Within r²SCAN+U, MgAlCrO<sub>4</sub> in Imma, no. 74 is found to have a b-axis hole mass m<sub>h</sub>,b of 1.8 m₀ and a hole effective mass along the a axis of 3.2 m₀.
Within r²SCAN, calcite LuBO3 in R-3c is found to have an effective mass of holes in the a–b plane of 1.3 m₀ and a m<sub>h</sub>* (∥ c) of 2.3 m₀.
Li5AtCl4 in P3m1 was studied in r²SCAN, where its effective mass of holes in the a–b plane equals 0.65 m₀.
TlPuBr<sub>5</sub> in C2/c, no. 15 was studied in r²SCAN+rVV10, where its hole effective mass at 7° from the c* axis equals 1.5 m₀, its b-axis hole mass m<sub>h</sub>,b equals 2.5 m₀ and its m<sub>h</sub>* (7° from a) equals 3.2 m₀.
Within r²SCAN+U+rVV10, Rb<sub>2</sub>CrCl<sub>4</sub> in Cmce, no. 64 is found to have a b-axis hole mass m<sub>h</sub>,b of 1.0 m₀, a m<sub>h</sub>* (∥ c) of 1.0 m₀ and a hole effective mass along the a axis of 22 m₀.
CuI2Br4 in P1 was studied in r²SCAN+rVV10, where its hole effective mass at 17° from [011] equals 0.17 m₀, its hole effective mass at 9° from [11−1] equals 1.5 m₀ and its hole effective mass at 26° from [1−11] equals 10 m₀.
Within r²SCAN+rVV10, RbAgYBr<sub>5</sub> in C2/c, no. 15 is found to have a m<sub>h</sub>* (17° from a) of 1.4 m₀, a hole effective mass at 17° from the c* axis of 2.7 m₀ and a b-axis hole mass m<sub>h</sub>,b of 2.9 m₀.
NaLiH<sub>2</sub> in R-3m, no. 166 was studied in r²SCAN, where its effective mass of holes in the a–b plane equals 1.2 m₀ and its m<sub>h</sub>* (∥ c) equals 1.2 m₀.
Within r²SCAN+U+rVV10, Li<sub>2</sub>MoCl<sub>6</sub> in R-3, no. 148 is found to have an effective mass of holes in the a–b plane of 2.2 m₀ and a m<sub>h</sub>* (∥ c) of 5.5 m₀.
Within r²SCAN+rVV10, CuGa<sub>6</sub>Sb<sub>7</sub>Te<sub>8</sub>Cl<sub>24</sub> in P-1, no. 2 is found to have a hole effective mass at 4° from [110] of 12 m₀ and a hole effective mass at 8° from [1−10] of 45 m₀.
AcMgH<sub>5</sub> in Cmcm, no. 63 was studied in r²SCAN, where its m<sub>h</sub>* (∥ c) equals 0.57 m₀, its hole effective mass along the a axis equals 0.83 m₀ and its b-axis hole mass m<sub>h</sub>,b equals 4.5 m₀.
Within r²SCAN, SrSe2O5 in P-1 is found to have a hole effective mass at 30° from [011] of 4.1 m₀, a hole effective mass at 12° from [1−11] of 9.1 m₀ and a hole effective mass at 20° from [11−1] of 13 m₀.